{"formula": "TaNb3B3C", "sg": "Cm", "xc": "SCAN", "remark": "doubtful: it includes the strain energy of another functional's geometry", "energy of mixing from TaNb3B4 and TaNb3C4 in the Cm structure [meV/atom]": 179.8}